Computed values

LuLi$_3$Cl$_6$ [C2]
functional: Boltzmann equation in r2SCAN
average frequency-normalised phonon broadening at 300 K at the r2SCAN level: 42.0 %

hexagonal ditungsten trinitride
functional: vdW-DF-cx
average volume per atom: 11 Å3/atom

VCrI$_4$ [P$\bar{1}$]
functional: hybrid DFT (HSE06)
magnitude of the largest Cr magnetic moment within atomic spheres: 3.72 μB
magnitude of the largest V magnetic moment within atomic spheres: 2.69 μB

Li3Pm2ErS6 [C2/m]
functional: DFT (r2SCAN)
remark: 4f levels left out
formation energy relative to the convex hull: 6 meV atom⁻¹
D$_{calc}$: 4.37 g/cm3

Cs$_4$OCl$_2$ [C2/m]
functional: r2SCAN+rVV10 shifted to the HSE06 gap
long-wavelength index of refraction: 1.72
high-frequency relative permittivity: 2.97
index of refraction at 589 nm: 1.76
long-wavelength birefringence: 0.016
birefringence (λ = 589 nm): 0.017
Abbe coefficient: 28

Ga$_2$SrTe$_4$ [Cccm], holes
functional: r2SCAN+SOC
remark: The undoped crystal's own electrons and holes change the coefficient by 10 μV/K or more up to 10¹⁸ per cm³ at 600 K and up to 10¹⁹ at 900 K, and the second set's often at heavier doping and lower temperature too. Those values, of which some even have their sign reversed, hang on the gap, and on giving electrons and holes the same relaxation time. r2SCAN usually makes a gap too narrow. HSE06 gives these bands a gap of 0.85 eV
absolute Seebeck coefficient S(T = 300 K) at doping level N = 1e+18 cm⁻³: 492 μV/K
absolute Seebeck coefficient S(T = 300 K) at doping level N = 1e+19 cm⁻³: 299 μV/K
absolute Seebeck coefficient S(T = 300 K) at doping level N = 1e+20 cm⁻³: 135 μV/K
absolute Seebeck coefficient S(T = 300 K) at doping level N = 1e+21 cm⁻³: 47 μV/K

Au$_2$BaAs$_2$ [C2/m]
functional: DFT (r2SCAN)
ω$_p$: 3.10 eV
Fermi velocity v$_F$ (rms): 4.71 ×10⁵ m/s
resistivity–mean free path product (ρλ): 26.3 ×10⁻¹⁶ Ω m²
lowest free-carrier plasma energy: 2.49 eV
maximum Drude plasma frequency: 3.78 eV
product of resistivity and electron mean free path along the most favourable axis: 19.3 ×10⁻¹⁶ Ω m²

SnAg$_2$CeBr$_8$ [P2/m]
functional: r2SCAN+rVV10
silver 4d occupation number per atom: 9.9
Ag 4d-band center vs. E$_F$ (occupied states): -2.75 eV
cerium 5d occupation number per atom: 1.7
tin 5s occupation number per atom: 1.7

SbO(AsO4) [P212121]
functional: DFT (r2SCAN)
electron m* (∥ a): 0.40 mₑ
m$_e$*[001]: 0.43 mₑ
m$_e$* along b: 0.48 mₑ

Nb$_6$LiCl$_{19}$ [Pmma], sulfur substituting for chlorine, site 4j at 0.15 0.5 0.93, in the growth that favours it most
functional: r2SCAN+rVV10 with HSE06 band edges
E$_{form}$ at the VBM (q = +1): 0.24 eV
E$_{form}$ at the VBM (q = 0): 0.43 eV
E$_{form}$ at the VBM (q = -1): 1.50 eV

Zn$_9$Sc$_2$Sr [R$\bar{3}$m]
functional: DFT (r2SCAN)
ω$_p$: 4.17 eV
Fermi velocity v$_F$ (rms): 4.64 ×10⁵ m/s
resistivity–mean free path product (ρλ): 14.0 ×10⁻¹⁶ Ω m²
lowest free-carrier plasma energy: 3.70 eV
maximum Drude plasma frequency: 4.39 eV
product of resistivity and electron mean free path along the most favourable axis: 12.5 ×10⁻¹⁶ Ω m²

inverse perovskite Ti$_3$AlN(100)/cubic CoAl(110)
functional: r2SCAN+rVV10
work of interfacial separation: 3.58 J/m^2
smallest cross-interface atomic separation: 2.40 Å
contact potential V$_c$: -0.87 eV